DFT results

We ran HSEsol on monoclinic Ca₈GeHf₃O₁₆ (P2₁/m) and found that its volume of the conventional unit cell is 710.1 Å³ and its number of atoms in the cell is 56.
We ran DFT (r2SCAN) on cubic AgCa (Pm3̄m) and found that its volume of the conventional unit cell is 50.08 Å³ and its number of formula units Z is 1.